Calculated properties

We ran DFT (LDA) on CaGaH5 [P21] and found that its unit cell volume (Z = 2) is 135.9 Å³ and its volume per atom is 9.710 Å³. We ran DFT-r2SCAN on trigonal LiIrTe₂ [P3̄m1, No. 164] and found that its unit cell volume (4 atoms) is 88.11 Å³. We ran PET-MAD-S 1.6 (machine-learned potential) on tetragonal HfMoC₂ [P4̄m2, No. 115] and found that its unit cell volume (Z = 1) is 56.64 Å³. When rhombohedral Li₄Ru₃NiO₈ [R3̄m, No. 166] is calculated with DFT-r2SCAN, the unit cell volume (hexagonal axes, 48 atoms) is 442.0 Å³ and the volume per atom is 9.209 Å³. When Ge2Sb2Se5 [P-3m1] is calculated with r²SCAN+rVV10, the unit cell volume (9 atoms) is 223.8 Å³. We ran BEEF-vdW on tetragonal WCuAl [P4/nmm, No. 129] and found that its unit cell volume (Z = 2) is 87.76 Å³. When cubic LiPt₂ [Fd3̄m, No. 227] is calculated with DFT-r2SCAN, the unit cell volume (Z = 8) is 403.0 Å³. When tetragonal La₂Au₄Ga₃Bi [P4̄m2, No. 115] is calculated with DFT-r2SCAN, the unit cell volume (Z = 1) is 224.5 Å³. When tetragonal Zr₅AlSb₂ [I4/mcm, No. 140] is calculated with r²SCAN+rVV10, the unit cell volume (Z = 4) is 684.2 Å³ and the volume per atom is 21.38 Å³. We ran rVV10 on α-platinum dioxide [P3̄m1, No. 164] and found that its unit cell volume is 35.56 Å³ and its number of atoms in the cell is 3. When trigonal Zr₂CSb₂ [P3̄m1, No. 164] is calculated with DFT-r2SCAN, the unit cell volume (Z = 1) is 110.3 Å³. We ran DFT-r2SCAN on hexagonal K₃Au₃Bi₂ [P6̄m2, No. 187] and found that its unit cell volume (Z = 1) is 240.2 Å³. We ran DFT-r2SCAN on RbNaBi2O4 [C2] and found that its unit cell volume is 323.5 Å³ and its number of atoms in the cell is 16. When trigonal SnSTe [P3m1, No. 156] is calculated with r²SCAN+D3(BJ) (remark: doubtful), the unit cell volume (9 atoms) is 247.6 Å³. We ran DFT-PBEsol on rhombohedral Hf₂NbMo₃ [R3̄m, No. 166] and found that its unit cell volume (hexagonal axes, 18 atoms) is 322.9 Å³ and its volume per atom is 17.94 Å³. When tetragonal InAl₂P₃ [I4̄m2, No. 119] is calculated with DFT-PBEsol, the unit cell volume is 263.7 Å³ and the number of atoms in the cell is 12. We ran DFT (LDA) on Ga3Sn4Sb3O20 [Cmm2] and found that its unit cell volume (Z = 2) is 663.6 Å³. When tetragonal ScTaPd₆ [P4/mmm, No. 123] is calculated with PET-OMat-S (machine-learned potential), the unit cell volume (Z = 1) is 126.2 Å³. We ran BEEF-vdW on monoclinic Pb₄At₅I₃ [Cm, No. 8] and found that its unit cell volume is 1203 Å³ and its number of formula units Z is 2. When orthorhombic Sn₃TeSe₂ [Pnma, No. 62] is calculated with r²SCAN+rVV10, the unit cell volume is 695.8 Å³ and the number of atoms in the cell is 24. When ZrH [Pm-3] is calculated with DFT-r2SCAN, the unit cell volume (16 atoms) is 199.4 Å³ and the volume per atom is 12.46 Å³. We ran DFT-PBEsol on orthorhombic CoAuSi₂ [Pmn2₁, No. 31] and found that its unit cell volume is 110.5 Å³ and its number of formula units Z is 2. When hexagonal FeGaO₃ (gallium ferrite) [P6₃/mmc, No. 194] is calculated with DFT-HSE06 (remark: not the ground state), the unit cell volume (Z = 2) is 104.1 Å³ and the volume per atom is 10.41 Å³. When 3C-silicon carbide [F4̄3m, No. 216] is calculated with RPBE, the unit cell volume is 85.05 Å³ and the number of atoms in the cell is 8.